Calculated properties

compound & symmetry & functional & result \\
\hline
Al4PAs2Sb & Amm2 & PBE & conventional cell volume 389.9 Å³; number of atoms in the cell 16 \\
Sr3MgIr2O9 & P-3m1 & r2SCAN & conventional cell volume (Z = 1) 184.5 Å³ \\
potassium cadmium zinc phosphide (KCd$_{2}$Zn$_{2}$P$_{3}$) & R$\bar{3}$m & r2SCAN & conventional cell volume (hexagonal axes) 537.4 Å³; number of atoms in the cell 24 \\
zinc gallium hafnium nitride (ZnGa$_{5}$HfN$_{7}$) & C222 & r2SCAN & conventional cell volume (Z = 4) 668.1 Å³ \\
intermetallic Zr$_{2}$Ni$_{3}$ & Cmcm & r2SCAN & conventional cell volume 300.0 Å³; number of atoms in the cell 20; volume per atom 15.00 Å³ \\
potassium molybdenum oxide (K$_{5}$Mo$_{11}$O$_{31}$) & P1 & r2SCAN+U & conventional cell volume 600.7 Å³; number of atoms in the cell 47 \\
intermetallic CaCu$_{2}$Sn & P4/mmm & PET-OMat-S (machine-learned potential) & conventional cell volume 77.98 Å³; number of atoms in the cell 4; volume per atom 19.50 Å³ \\
intermetallic Rh$_{7}$Pt$_{3}$ & C2/m & r2SCAN & conventional cell volume (20 atoms) 283.6 Å³; volume per atom 14.18 Å³ \\
tantalum aluminum nitride (TaAlN) & P4/nmm & PBEsol & conventional cell volume 78.13 Å³; number of formula units Z 2; volume per atom 13.02 Å³ \\
Cd$_{2}$MgSSe$_{2}$ & Imm2 & BEEF-vdW & conventional cell volume (12 atoms) 335.4 Å³ \\
InGa3N3Sb & Cm & r2SCAN & conventional cell volume (Z = 2) 255.7 Å³; volume per atom 15.98 Å³ \\
hafnium zirconium titanium nitride (HfZrTi$_{2}$N$_{4}$) & Pmmm & r2SCAN & conventional cell volume (8 atoms) 86.40 Å³ \\
CdCu$_{2}$SiTeS$_{3}$ & Cm & r2SCAN & conventional cell volume 337.4 Å³; number of atoms in the cell 16; volume per atom 21.09 Å³ \\
intermetallic Rh$_{10}$NiPt & I4/mmm & r2SCAN & conventional cell volume (Z = 2) 327.7 Å³ \\
TiN (titanium mononitride) & - & optB88-vdW & conventional cell volume (8 atoms) 76.51 Å³ \\
CsC$_{8}$ (caesium graphite) & P6/mmm & r2SCAN & conventional cell volume 128.2 Å³; number of formula units Z 1 \\